| formula | method | remark | result |
|---|---|---|---|
| amorphous zirconium hafnium niobium oxide (Hf/(Zr+Hf+Nb) = 0.21, Nb/(Zr+Hf+Nb) = 0.14) | r2SCAN with HSE06's shift | a learned potential made the glass | computed E_Tauc 4.42 eV; RI at 633 nm 2.197 |
| amorphous Hf60Si21Al19 oxide | r2SCAN with HSE06's shift | a learned potential made the glass | computed E_Tauc 5.751 eV; RI at 633 nm 1.892 |
| amorphous tantalum germanium silicon niobium oxide (Ge/(Ta+Ge+Si+Nb) = 0.25, Si/(Ta+Ge+Si+Nb) = 0.14, Nb/(Ta+Ge+Si+Nb) = 0.06) | r2SCAN with HSE06's shift | a learned potential made the glass | computed E_Tauc 4.847 eV; RI at 633 nm 1.919 |
| a-Ge–Te–Se (37 at.% Ge, 38 at.% Te and 25 at.% Se) | r2SCAN with HSE06's shift | a learned potential made the glass; this method failed a lab check: Tauc gap, between like materials | computed E_Tauc 0.786 eV |